Calculated properties

SnPb$_4$SeTe$_4$ (C2/m, #12) by GGA-PBEsol => unit cell volume 637.7 Å³, number of atoms in the cell 20
cubic Laves phase NdIr$_2$ by optB88-vdW => unit cell volume 455.3 Å³, number of atoms in the cell 24
Al$_4$SbAs$_3$ (I$\bar{4}$2m, #121) by GGA-PBEsol => unit cell volume 390.5 Å³, number of formula units Z 2
GaSBr (Amm2, #38) by HSE06+D3 => unit cell volume 183.2 Å³, number of formula units Z 2, volume per atom 30.53 Å³
SrVO$_2$(SeO$_3$)F (Pbca, #61) by r²SCAN => unit cell volume 1015 Å³, number of formula units Z 8
niobium iron phosphide NbFeP (Pnma, #62) by r²SCAN => unit cell volume (Z = 4) 150.9 Å³
copper indium gallium selenide Cu$_3$In$_2$GaSe$_6$ (C2, #5) by HSE => unit cell volume (Z = 4) 1149 Å³
tricadmium silicate (P4/nmm, #129) by GGA-PBE => unit cell volume 243.3 Å³, number of atoms in the cell 18
intermetallic Rh$_2$Zn$_2$Ga (P4/mbm, #127) by r²SCAN => unit cell volume (Z = 2) 148.6 Å³, volume per atom 14.86 Å³
Li$_2$Sr$_2$Mg$_2$SiTe$_3$ (Pm, #6) by r²SCAN => unit cell volume (Z = 1) 287.3 Å³
yttrium scandium aluminum nitride Y$_2$Sc$_5$AlN$_8$ (C222, #21) by DFT-LDA => unit cell volume 366.1 Å³, number of atoms in the cell 32
Si$_3$Ge$_5$ (P$\bar{4}$3m, #215) by r²SCAN => unit cell volume 174.5 Å³, number of atoms in the cell 8